Simulation summary

[r2SCAN] As1 K1 Mo1 O6 in Pnma, orthorhombic, T = 300 K: median velocity of phonons carrying heat along the worst-conducting direction = 1.8 km/s, median lifetime of phonons carrying heat along the worst-conducting direction = 3.1 ps
[HSE06] Au1 Br4 Cs2 in P4/mmm, tetragonal: largest absolute integrated magnetization in any Au atomic sphere = 0.38 μ_B, largest absolute integrated magnetization in any Br atomic sphere = 0.11 μ_B
[r2SCAN] LaCr2C2 in I4/mmm: unscreened free-carrier plasma energy ħω_p = 3.38 eV, lowest unscreened intraband plasma energy over electric-field directions = 2.00 eV, lowest plasmon energy = 12.41 eV, localised surface plasmon Q factor (−ε_1/ε_2) for 633 nm light = 0.26, solar-weighted absorptance of an optically thick sample = 46 %, fraction of daylight transmitted by a 10-nm-thick film = 33 %
[HSE06] NiGe(001) contact to Ge(001) with sulfur substituted for germanium at the interface, sheet concentration of 1.03×10¹⁴ atoms/cm² (remark: the contact is strongly strained; an idealized interface; the same calculation in r2SCAN failed its lab check): E(Ge site, interior of Ge) − E(main interface site) = 2.18 eV, dopant energy on the Ge lattice site in the third Ge atomic layer from the interface, relative to the primary interface site = 0.61 eV, interfacial interstitial energy relative to the main interface site = -0.07 eV, site preference energy for Ge substitution in the interface, measured from the main interface site = 0.03 eV, relative energy (Ge site in the 2nd atomic layer of NiGe vs. main interface site) = 0.00 eV, energy at the Ge site in bulk NiGe relative to the main interface site = 1.05 eV
[r2SCAN] Ag1 Ga2 Mg6 in C2/m, monoclinic: N_4d(E_F) of Ag in states/(eV·Ag atom) = 0.028, N_4s(E_F) of Ga in states/(eV·Ga atom) = 0.077, N_4p(E_F) of Ga in states/(eV·Ga atom) = 0.41
[r2SCAN] In4 Y1 in Imma, orthorhombic: V/N = 25.0 Å3/atom
[r2SCAN] CdO (cadmium oxide) in Pm-3m, cubic (remark: elastically unstable): C11 = 353 GPa, C12 = 55.6 GPa, C44 = -28.9 GPa
[PBEsol] Sr1 Te3 in P4/mbm, tetragonal: V/N = 31.1 Å3/atom